Simulation summary

Task: estimate the DFT-r2SCAN result for osmium sesquisilicide (space group Pbcn, No. 60).
Answer: calculated bandgap energy 0.95 eV
When it is measured, the band gap is 2.3 eV (orthorhombic).

Q: What does DFT-r2SCAN give for magnesium orthovanadate (space group R-3m, No. 166)?
A: The formation energy is -2.73 eV/atom.

Q: What does DFT-r2SCAN give for ZrIr2 (space group I41/amd)?
A: The Zr 4d PDOS per atom integrated over occupied states is 3.0, the E_F-referenced center of mass of the occupied Zr 4d partial DOS is -3.01 eV, the Ir 5d PDOS per atom integrated over occupied states is 7.9 and the E_F-referenced center of mass of the occupied Ir 5d partial DOS is -2.92 eV.

Q: What does rigid-ion Morse (force field) give for BaSrMg3O5 (space group Imm2)?
A: The Debye temperature derived from elastic moduli is 400.5 K.

Task: estimate the r2SCAN+rVV10 with HSE06 band edges result for Tb vacancy in BaTb2S4 (space group Pnma) (site 4c at 0.07 0.25 0.39) (remark: further charges may be stable).
Answer: ZPL energy for electron capture by the -2 charge state 1.24 eV, relaxation energy E_rel (electron capture, initial charge -2) 0.51 eV, average phonon energy for electron capture in charge state -2 23 meV, Huang–Rhys factor (lower bound) for electron capture in the -2 charge state 21.8, classical CC-diagram barrier to nonradiative electron trapping by a defect of charge -2 0.27 eV and photoluminescence peak energy for radiative recombination of a conduction-band electron with the defect in charge state -2 0.74 eV

Q: What does r2SCAN+D3(BJ) give for SnMoS3Te (space group P3m1, No. 156)?
A: The ρ_calc is 5.240 g/cc, the average nearest-neighbor distance ⟨d_NN⟩ is 2.598 Å, the unit-cell parameter a is 3.281 Å, the cell parameter along the c axis is 14.90 Å and the average distance from the Sn site to its 3 nearest neighbors is 2.512 Å.

Task: estimate the DFT (LDA) result for ScTiCu4 (space group P4/mmm, No. 123) (remark: doubtful: it includes the strain energy of another functional's geometry).
Answer: formation energy -0.18 eV/atom

Task: estimate the DFT-r2SCAN result for YScCu2 (space group P4/mmm, No. 123).
Answer: optical absorption per unit volume of a small spherical particle in water between 400 and 700 nm 27 μm²/μm³ and optical absorption per unit volume of a small spherical particle in water between 700 and 1350 nm 7.7 μm²/μm³

Q: What does r2SCAN+U give for Rb2UCl4F2 (space group C2/m, No. 12)?
A: The Cl 3p PDOS per atom integrated over occupied states is 5.5, the VBM-referenced center of mass of the occupied Cl 3p partial DOS is -2.66 eV, the F 2p PDOS per atom integrated over occupied states is 5.4 and the VBM-referenced center of mass of the occupied F 2p partial DOS is -4.96 eV.

Q: What does r2SCAN+rVV10 give for Ca4BiAsN (space group I4mm, No. 107)?
A: The ε_2^inter(3 eV) is 2.2 and the ε_2^inter(5 eV) is 9.4.

Task: estimate the r2SCAN with HSE06 band edges result for Dy on In's site in CuAu-type CuInS2 (in the growth that favours it most).
Answer: defect formation energy at the valence band maximum (q = 0) 0.93 eV

Task: estimate the r2SCAN+rVV10 result for GeTe2 (space group C2/c).
Answer: main component V_zz of the EFG tensor at Ge 1.05 ×10²¹ V/m², asymmetry parameter η of the Ge EFG tensor 0.03, magnitude of C_Q(Ge) 4.98 MHz, highest-frequency Ge NQR line 0.830 MHz, main component V_zz of the EFG tensor at Te -62.3 ×10²¹ V/m² and asymmetry parameter η of the Te EFG tensor 0.38

Q: What does DFT-r2SCAN give for Hf4C2SeS (space group P-6m2)?
A: The main component V_zz of the EFG tensor at C is 0.33 ×10²¹ V/m², the asymmetry parameter η of the C EFG tensor is 0.00, the main component V_zz of the EFG tensor at Se is 10.0 ×10²¹ V/m², the asymmetry parameter η of the Se EFG tensor is 0.00, the main component V_zz of the EFG tensor at S is 2.77 ×10²¹ V/m² and the asymmetry parameter η of the S EFG tensor is 0.00.

Task: estimate the PET-OMat-S (machine-learned potential) result for a Mg3Sc4Rh(110) slab (space group P4/mmm, No. 123) (11.5 Å thick film).
Answer: surface energy γ 1.01 J/m^2

Q: What does r2SCAN+D3(BJ) give for iodine azide (space group Cmc21, No. 36) (at a pressure of 4 GPa)?
A: The electron effective mass m* is 2.47 m_e.

Q: What does r2SCAN with HSE06 band edges give for C_N in lithium aluminum nitride (space group Ia-3, No. 206) (crystallographic site 24d, x/a = 0.22, y/b = 0, z/c = 0.25)?
A: The zero-phonon line (ZPL) for hole capture at q = -1 is 2.10 eV, the lattice relaxation energy for hole capture by the -1 charge state is 0.59 eV, the avg. phonon energy (h⁺ capture at q = -1) is 82 meV, the lower limit of the Huang-Rhys parameter for hole capture at q = -1 is 7.2, the crossing-point barrier for nonradiative multiphonon hole capture by the center in charge state -1 is 0.97 eV and the PL band maximum ħω_max for radiative capture of a VBM hole in charge state -1 is 1.51 eV.